[r2SCAN] orthorhombic Fe3B (space group Pnma): energy above the convex hull = 80 meV per atom, cohesive energy E_c = 5.15 eV atom⁻¹, DOS(E_F) = 0.43 per eV per atom, bare Sommerfeld coefficient = 4.08 mJ/(mol K²), calculated density = 7.41 g/cm3 [lab value: Fe3B (tetragonal, I-4): density 7.3 g/cm³ (theoretical density)]
[r2SCAN] monoclinic AgZn₂In₂ (space group C2/c, No. 15): energy above the convex hull = 76 meV per atom, cohesive energy E_c = 2.09 eV atom⁻¹, DOS(E_F) = 0.36 per eV per atom, bare Sommerfeld coefficient = 4.25 mJ/(mol K²), calculated density = 7.70 g/cm3
[r²SCAN+rVV10] amorphous In12Se88 (remark: a learned potential made the glass): lattice vibrational entropy at room temperature = 5.35 k_B per atom, zero-point energy (ZPE) = 23.6 meV per atom
[PBEsol+DMFT] Zr6MnSn2 (space group P-62m), at 2 GPa: Sommerfeld parameter γ = 28.566 mJ/(mol K²)
[r2SCAN] AgAu7In2Sb2 (space group C2/m): energy above the convex hull = 79 meV per atom, cohesive energy E_c = 3.11 eV atom⁻¹, DOS(E_F) = 0.34 per eV per atom, bare Sommerfeld coefficient = 9.7 mJ/(mol K²), calculated density = 12.5 g/cm3, formation energy with SOC = -0.055 eV atom⁻¹
[PBEsol+DMFT] orthorhombic Fe₂PdAl₂B₂ (space group Cmmm, No. 65), -0.8% (001) biaxial strain: Sommerfeld parameter γ = 37.667 mJ/(mol K²)
[r2SCAN] monoclinic Hf₂GaAl (space group P2₁/m, No. 11): energy above the convex hull = 39 meV per atom, cohesive energy E_c = 5.29 eV atom⁻¹, DOS(E_F) = 0.52 per eV per atom, bare Sommerfeld coefficient = 4.88 mJ/(mol K²), calculated density = 10.19 g/cm3, formation energy with SOC = -0.501 eV atom⁻¹
[r2SCAN] hexagonal MnAl₅ (space group P6₃22, No. 182): energy above the convex hull = 43 meV per atom, cohesive energy E_c = 3.64 eV atom⁻¹, DOS(E_F) = 0.39 per eV per atom, bare Sommerfeld coefficient = 5.46 mJ/(mol K²), calculated density = 3.52 g/cm3